Calculated properties

| formula | symmetry | system | experiment | functional | theoretical band-gap energy [eV] |
|---|---|---|---|---|---|
| CuIrS4 | Cmmm, No. 65 | - | - | PBEsol+SOC | 0.00 |
| MoPO4F | C2/m, No. 12 | - | - | DFT-HSE06 | 2.01 |
| BiTlNa2Cl6 | R3, No. 146 | - | - | DFT-HSE06 | 4.56 |
| ZnMn2As2 | P-3m1, No. 164 | based on the r2SCAN crystal structure | - | HISS | 1.29 |
| InSiTe2S | C2, No. 5 | P = 0.5 GPa | - | DFT (LDA) | 0.44 |
| Zr3V3C2N4 | P3m1 | - | - | DFT-r2SCAN | 0.00 |
| CaC2 | P-1, No. 2 | - | - | DFT-r2SCAN | 0.75 |
| Pd6CuTe | Fm-3m | - | - | DFT-r2SCAN | 0.00 |
| Ag2BaTe2 | Pnma, No. 62 | - | - | DFT-HSE06 | 1.47 |
| Ba2InBiP | P21/m | - | - | DFT-HSE06 | 0.00 |
| GaAg3Mg4 | P4/mmm, No. 123 | - | - | DFT-HSE06 | 0.00 |
| RhCrO4 | I41md, No. 109 | - | - | DFT-HSE06 | 0.00 |
| IrCo2Cr | Cmcm, No. 63 | - | - | DFT-r2SCAN | 0.00 |
| RbAgYCl6 | C2 | - | - | DFT-HSE06 | 1.62 |
| InAg | P63/mmc, No. 194 | - | - | DFT (LDA) | 0.00 |
| GaMg3N3 | C2/m, No. 12 | - | - | DFT-HSE06 | 2.72 |
| Ti2WSiC4 (11-20) | P3m1, No. 156 | 6.5 Å thin film | - | DFT-HSE06 | 0.63 |
| PuAgTeSe | C2/m, No. 12 | - | - | DFT-HSE06 | 1.68 |
| Rh4LaSi4 | I4/m, No. 87 | - | - | DFT-r2SCAN | 0.00 |
| Sn4SSeTe2 | R3m, No. 160 | - | - | DFT-HSE06 | 0.39 |
| Sr4BaS5 | I4/mmm | - | - | DFT-HSE06 | 3.31 |
| HfZrN2 | R-3m | - | - | DFT-HSE06 | 0.00 |
| Ag2Pd6S | Fm-3m, No. 225 | - | - | DFT-HSE06 | 0.00 |
| TaW5 | P-1 | - | - | DFT-r2SCAN | 0.00 |
| V4C3 | Cmmm | - | - | DFT-r2SCAN | 0.00 |
| YTeO | Cmce, No. 64 | - | - | DFT-HSE06 | 0.00 |
| LuCuO2 | P63/mmc | -1% biaxial strain in the (10-10) plane | - | DFT-PBEsol | 2.51 |
| C5H6CdCl3N3O2 | C2/c | - | - | DFT-HSE06 | 3.37 |
| BiRuO5 | P1 | - | - | DFT-HSE06 | 1.12 |
| chalcopyrite CdGeP2 | I-42d, No. 122 | - | band gap 1.8 eV (chalcopyrite, 298 K) | QSGW | 1.84 |
| double perovskite RuYbSr2O6 | - | - | - | DFT-HSE06 | 2.74 |
| Cs2BaPb2Se4 | C2/m | - | - | DFT-HSE06 | 1.64 |